With DFT (r2SCAN), we obtain for Mo3Mn3B8 in #25 a unit cell volume (14 atoms) of 127.8 Å³ and a volume per atom of 9.130 Å³.
Calculations on Au4Ag in #12 with DFT (PBEsol) yield a unit cell volume (Z = 2) of 171.4 Å³ and a volume per atom of 17.14 Å³.
With DFT (r2SCAN), we obtain for NaAlSn2S6 in I-42d a cell volume V (Z = 4) of 1089 Å³.
Calculations on TiNb3S6 in P6322 with r²SCAN+rVV10 yield a cell volume V of 359.4 Å³, a number of formula units Z of 2 and a volume per atom of 17.97 Å³.
Calculations on KAgSiO3 in #15 with SevenNet-l3i5 (machine-learned potential) (remark: doubtful: it relaxed to a cell whose proportions differ from the given one's by over 8%) yield a unit-cell volume (24 atoms) of 374.1 Å³.
Calculations on B2 ScPt in #221 with DFT (LDA) yield a unit cell volume (Z = 1) of 33.66 Å³.
With DFT (PBEsol), we obtain for InAlN2 in #156 a unit cell volume of 103.2 Å³ and a number of formula units Z of 2.
With rVV10, we obtain for As4S5 in P21 a unit cell volume of 467.6 Å³ and a number of formula units Z of 2.
With DFT (r2SCAN), we obtain for RbAlW2O8 in P-3m1 a unit cell volume of 201.4 Å³ and a number of atoms in the cell of 12.
Calculations on K5Au(CN)4 in #160 with r²SCAN+rVV10 yield a unit-cell volume (hexagonal axes, 42 atoms) of 1018 Å³ and a volume per atom of 24.23 Å³.
Calculations on Sc2Ge2O5 in #164 with vdW-DF-C09 yield a unit cell volume (9 atoms) of 115.6 Å³.
With PET-MAD-S 1.6 (machine-learned potential), we obtain for CaSnF6 in #225 a unit cell volume of 599.7 Å³ and a number of atoms in the cell of 32.